First-principles data

RuNiSi4 (P4/mmm) by PET-OMat-S (machine-learned potential) → cell volume (Z = 1) 85.75 Å³, volume per atom 14.29 Å³
La2Mg (P4/mmm) by PET-OMat-S (machine-learned potential) → unit cell volume 201.0 Å³, number of atoms in the cell 6
Au2Ba4N (P2_1/m) by r2SCAN meta-GGA → volume of the conventional unit cell (14 atoms) 526.5 Å³
Zn4CdSe4Te (Imm2) by HSE06 hybrid DFT → volume of the unit cell 507.1 Å³, number of formula units Z 2
AlTa3C2 MAX phase by DFT (PBEsol) → unit-cell volume 156.9 Å³, number of formula units Z 2
Co2NiSi (Fm-3m) by r2SCAN meta-GGA (remark: doubtful) → conventional cell volume 170.7 Å³, number of atoms in the cell 16, volume per atom 10.67 Å³
Cs3C8 (P-6m2) by r²SCAN+rVV10 → unit-cell volume (11 atoms) 330.0 Å³
Heusler SnPd2Hf (Fm-3m) by r2SCAN meta-GGA → unit-cell volume 282.3 Å³, number of formula units Z 4, volume per atom 17.64 Å³
Na9Ag3Sb4O16 (P2) by SevenNet-0 (machine-learned potential) → unit cell volume 430.6 Å³, number of formula units Z 1
wurtzite CdTe by DFT (PBE) → cell volume (4 atoms) 143.6 Å³
Cu3Au2 (C2/m) by DFT (PBEsol) → unit cell volume 139.2 Å³, number of formula units Z 2
cubic CsO4Cl (F-43m) by PET-MAD-S 1.6 (machine-learned potential) → unit cell volume (24 atoms) 483.9 Å³, volume per atom 20.16 Å³
AuMg3N (Pm-3m) by optB88-vdW → volume of the conventional unit cell (Z = 1) 76.34 Å³
NbNa3O8 (I-42m) by DFT (PBEsol) → cell volume (24 atoms) 296.8 Å³, volume per atom 12.37 Å³
PbHfO3 (R-3) by HSE06 hybrid DFT (remark: doubtful: it relaxed to a cell whose proportions differ from the given one's by over 8%) → volume of the unit cell (hexagonal axes, 30 atoms) 565.0 Å³
Nb3Mo2Cu (P4/mmm) by HSE06 hybrid DFT → volume of the conventional unit cell 96.14 Å³, number of formula units Z 1, volume per atom 16.02 Å³